HfMoN₃Zr [P6̄m2, no. 187] by PET-MAD-S 1.6 (machine-learned potential) → ΔH_f -1.4 eV/atom
Au₂Ca₄Sr [P2₁/m, no. 11] by r²SCAN → bare plasma frequency ω_pl 2.69 eV, RMS Fermi velocity 3.34 ×10⁵ m/s, interconnect figure of merit ρλ 24.6 ×10⁻¹⁶ Ω m², minimum unscreened plasma frequency 2.51 eV, Drude plasma energy (maximum over directions) 2.81 eV, ρλ along the most favorable axis 22.9 ×10⁻¹⁶ Ω m²
O₇Ta₂Zn₂ [C2/m, no. 12], free holes by HSE06+SOC → Seebeck coefficient S at T = 900 K and doping concentration 1e+18 cm⁻³ 832 μV K⁻¹, Seebeck coefficient S at T = 900 K and doping concentration 1e+19 cm⁻³ 634 μV K⁻¹, Seebeck coefficient S at T = 900 K and doping concentration 1e+20 cm⁻³ 435 μV K⁻¹, Seebeck coefficient S at T = 900 K and doping concentration 1e+21 cm⁻³ 239 μV K⁻¹
AsCl₁₃PTa [Cmc2₁, no. 36] by r2SCAN+rVV10 → electric field gradient V_zz at Ta -2.05 ×10²¹ V/m², η_Q(Ta) 0.28, Ta quadrupolar coupling magnitude 157 MHz, Ta NQR frequency ν_NQR (highest line) 33.4 MHz, electric field gradient V_zz at As -17.5 ×10²¹ V/m², η_Q(As) 0.14
Bi₂CaSb [P4/mmm, no. 123] by r2SCAN+rVV10 → interband contribution to ε_2 at 3 eV 8.2, interband contribution to ε_2 at 5 eV 5.2
Lu₂S₄Sr [Pnma, no. 62] by r²SCAN → b-axis electron effective mass 0.27 m₀, electron effective mass along c 0.64 m₀, electron mass parallel to the a-axis 1.0 m₀
Ba₄Ge₃O₁₀ [I4/mmm, no. 139], uniaxial [110] strain of -0.75% by PBEsol → calculated minimum direct energy gap 0.834 eV
Co₂Ge₂Mg [I4/mmm, no. 139] by r²SCAN → interband contribution to ε_2 at 3 eV 16, interband contribution to ε_2 at 5 eV 7.8
MoNi2Ru [I-4m2] by r²SCAN → shear elastic modulus 108 GPa, E-modulus 286 GPa, Poisson's ratio 0.33, mass per unit volume 10.4 g/cc, hydrostatic bulk modulus 273 GPa, Ranganathan–Ostoja-Starzewski anisotropy index 1.0
Ti2PTe [R3m] by r²SCAN → σ_abs/V for a small spherical nanoparticle in water at λ = 400–700 nm 14 μm²/μm³, σ_abs/V for a small spherical nanoparticle in water at λ = 700–1350 nm 7.5 μm²/μm³
ordered GaP₀.₈₇₅As₀.₁₂₅ [P1, no. 1], neutral As-on-P antisite defect (As_P) (site 4 of 7), 32 atoms/cell by RS-DDH → calculated max. energy gap near E_F 2.045 eV, calculated gap between the highest occupied and lowest unoccupied levels 2.045 eV
Cu2O [Pn-3m] by r²SCAN → first-neighbor distance r(Cu–O) 1.84 Å
F₈Mo₂O [C2/m, no. 12] by r2SCAN+U+rVV10 → K_0 15 GPa
C₃Cl₇FHf₄V₃ [P3m1, no. 156] by r²SCAN → ΔH_f -1.6 eV/atom
SrCaAgAu [F-43m] by r²SCAN → DOS at E_F with SOC 0.61 per eV per atom
HgV2O6 [C2/m] by PBEsol → lowest zone-center optical phonon frequency (negative if imaginary) 63.85 cm^-1
Cl₈CsUZn₂ [R3̄, no. 148] by r2SCAN+U → net magnetization 0.2 μB/atom
ClGeI₃ [Pmn2₁, no. 31] by r2SCAN+rVV10 → average QTAIM charge of Ge 1.19 e, average QTAIM charge of I -0.22 e, average QTAIM charge of Cl -0.52 e
K₂B₄O₅(OH)₄·H₂O(011) surface [P1̄, no. 2] by r²SCAN → surface energy σ 0.2 J/m2
AlGeHf₂Si [Cm, no. 8] by SOGGA → D(E) averaged from about 0.4 eV below to about 0.4 eV above E_F 0.384 states/eV per atom, mixing energy relative to Hf₂AlSi₂ and Hf₂AlGe₂ in the Immm structure 3.963 meV/atom
La₂Hf₂O₇(110) contacted by TiW(110) [bcc (110)] by r2SCAN+rVV10 with HSE06 band edges (remark: this method failed a lab check: a barrier's change between two metals on one substrate) → Schottky barrier to the conduction band 2.09 eV, Schottky barrier to the valence band 3.81 eV
2H-Te₂V by r2SCAN+rVV10 → calculated VBM–CBM gap 0.0 eV
Bi3S4Cl [R3m] by an optimally tuned hybrid (PBE-based) → tuned fraction of short-range exact exchange 18.0 %, spread of the Wannier function used for tuning 3.66 Å²
Ti4SnC2S [P-6m2] by r²SCAN → bare plasma frequency ω_pl 3.17 eV, RMS Fermi velocity 3.41 ×10⁵ m/s, interconnect figure of merit ρλ 18.5 ×10⁻¹⁶ Ω m², minimum unscreened plasma frequency 2.46 eV, Drude plasma energy (maximum over directions) 3.47 eV, ρλ along the most favorable axis 15.4 ×10⁻¹⁶ Ω m²